Computed values

r2SCAN meta-GGA gives MgNb4Ir5 (P4/mmm, no. 123) a field gradient Vzz (Mg) of -0.02 ×10²¹ V/m². r²SCAN+rVV10 gives ZrO2-terminated BaZrO3 (001) (cubic perovskite structure) covered by Pt (001) a spacing of 2.24 Å. rMS-RPBEl gives Zr5BSn3 (P63/mcm, no. 193) a density of states within about 0.4 eV of the Fermi level of 0.578 states/eV per atom. PET-OMat-S (machine-learned potential) predicts that HfTaSb2 (P21, no. 4) has a transverse speed of sound in a polycrystal of 2.093 km/s and an elastic Debye temperature of 251.9 K.